First-principles data

Calculations on C21H21ClSn (R3) with r2SCAN+rVV10 yield an average electron effective mass of 4.20 m_e.